First-principles data

1. Nb4Ru intermetallic [I4/m, No. 87]: DFT (PBEsol) second-order elastic constant C33 345.0 GPa, second-order elastic constant C44 60.81 GPa, Poisson's ratio (Hill) 0.340, polycrystalline longitudinal sound velocity 5.759 km s⁻¹, speed of sound (shear waves, polycrystal) 2.835 km s⁻¹, Debye temperature (elastic) 371.5 K [experiment: Nb0.8Ru0.2 (alloy, Im-3m): Debye temperature 330 K]
2. alpha-aluminum oxide hydroxide: vdW-DF-cx second-order elastic constant C33 267 GPa, second-order elastic constant C44 93.4 GPa, second-order elastic constant C66 127 GPa
3. dicalcium cuprate (Ca2CuO3) [Immm, No. 71]: r2SCAN+D3 second-order elastic constant C33 288 GPa, second-order elastic constant C44 114 GPa, second-order elastic constant C66 46.6 GPa
4. BeGeNa2P2 [P3m1, No. 156]: N12 second-order elastic constant C33 64.58 GPa, second-order elastic constant C44 9.36 GPa, Poisson's ratio (Hill) 0.265